First-principles data

Task: estimate the HSE06 + spin-orbit coupling result for CdZn₄Se₅ (space group R3m, rhombohedral).
Answer: 900 K intrinsic carrier concentration 2.7e+14 cm⁻³